Task: estimate the DFT (r2SCAN) result for Mn2IrAu (space group P4/nmm).
Answer: unit cell volume 119.9 Å³ and number of formula units Z 2

Q: What does DFT (r2SCAN) give for orthorhombic TiSi<sub>2</sub>P<sub>2</sub>SeS (space group Pnma)?
A: The unit cell volume is 583.2 Å³ and the number of formula units Z is 4.